Calculated properties

[r2SCAN+rVV10] Au(111)/HoN(100): smallest cross-interface atomic separation = 2.37 Å, dipole potential step across the interface = 2.15 eV